1. Bi2TcO5 (C2/m): HSE06 theoretical density 8.31 g/cm³
2. VNiGe (Pnma): r2SCAN theoretical density 7.66 g/cm³, energy above the convex hull of competing phases -55 meV atom⁻¹, cohesion energy 4.80 eV per atom, DOS at EF 0.15 per eV per atom
3. BaCoN (Cmcm): r2SCAN+rVV10 theoretical density 5.61 g/cm³, cohesion energy 4.55 eV per atom, DOS at EF 0.28 per eV per atom
4. monoclinic double perovskite Sr2CrSbO6 (C2/m): r2SCAN+rVV10 theoretical density 6.09 g/cm³, energy above the convex hull of competing phases -60 meV atom⁻¹, cohesion energy 5.39 eV per atom
5. vacancy-ordered double perovskite K2PdBr6: r2SCAN+rVV10 theoretical density 4.18 g/cm³, cohesion energy 2.79 eV per atom
6. Li2Si2O5 (Ccc2): r2SCAN theoretical density 2.46 g/cm³, energy above the convex hull of competing phases -2 meV atom⁻¹, cohesion energy 5.80 eV per atom; vs experimental value: density 2.454 g/cm³ (orthorhombic)
7. TbAsS (Pnma): PBE theoretical density 6.96 g/cm³, energy above the convex hull of competing phases -71 meV atom⁻¹, DOS at EF 0.01 per eV per atom
8. Gd2GaAsS2 (P-3m1): PBE theoretical density 5.76 g/cm³, energy above the convex hull of competing phases 125 meV atom⁻¹, cohesion energy 4.60 eV per atom
9. V4CNH2 (P2/c): r2SCAN theoretical density 5.92 g/cm³, energy above the convex hull of competing phases 16 meV atom⁻¹, cohesion energy 5.14 eV per atom, DOS at EF 0.41 per eV per atom
10. ScTiBeSi2 (Cmcm): r2SCAN theoretical density 3.53 g/cm³, cohesion energy 5.01 eV per atom, DOS at EF 0.47 per eV per atom
11. Zr6Ti7B16 (Immm): r2SCAN theoretical density 5.38 g/cm³, energy above the convex hull of competing phases 50 meV atom⁻¹, cohesion energy 6.60 eV per atom, DOS at EF 0.37 per eV per atom
12. NaSbP2S6 (P2_1): r2SCAN+rVV10 theoretical density 2.92 g/cm³, energy above the convex hull of competing phases 8 meV atom⁻¹, cohesion energy 3.48 eV per atom
13. Zr3MoAl2N2 (P3m1): PBEsol theoretical density 6.152 g/cm³, ⟨dNN⟩ 2.362 angstrom, unit-cell parameter a 3.175 angstrom, lattice parameter c 13.96 angstrom, mean Zr-site bond distance (CN = 3) 2.232 angstrom
14. Li2CrO3 (P-1): r2SCAN+U theoretical density 3.25 g/cm³, energy above the convex hull of competing phases 34 meV atom⁻¹
15. WTcBr6 (P-31m): r2SCAN+U+rVV10 theoretical density 5.54 g/cm³, energy above the convex hull of competing phases 25 meV atom⁻¹
16. FeCoAlSi (F-43m): r2SCAN theoretical density 6.60 g/cm³, energy above the convex hull of competing phases 20 meV atom⁻¹, cohesion energy 4.81 eV per atom, DOS at EF 0.21 per eV per atom
17. CaMnSi2O6 (C2/c): r2SCAN+U theoretical density 3.54 g/cm³, energy above the convex hull of competing phases -7 meV atom⁻¹; vs experimental value: density 3.522 g/cm³ (johannsenite, from X-ray cell)
18. NaB2F7 (C2): PBE theoretical density 2.03 g/cm³, energy above the convex hull of competing phases 1 meV atom⁻¹, cohesion energy 5.07 eV per atom
19. ScMoC2 (P6_3/mmc): r2SCAN theoretical density 5.93 g/cm³, energy above the convex hull of competing phases 147 meV atom⁻¹, cohesion energy 6.53 eV per atom, DOS at EF 0.36 per eV per atom
20. Ni2PdO6 (P-31m): r2SCAN+rVV10 theoretical density 5.78 g/cm³, cohesion energy 4.24 eV per atom
21. Rb2PtBr5 (I4/mmm): r2SCAN theoretical density 4.41 g/cm³, energy above the convex hull of competing phases 27 meV atom⁻¹, cohesion energy 2.96 eV per atom
22. CsCuC2 (P4_2/mmc): r2SCAN+rVV10 theoretical density 3.37 g/cm³, energy above the convex hull of competing phases 305 meV atom⁻¹, cohesion energy 4.83 eV per atom
23. KCoVO4 (I-4): r2SCAN+U theoretical density 2.81 g/cm³
24. CaEuNH (R-3m): BEEF-vdW theoretical density 5.01 g/cm³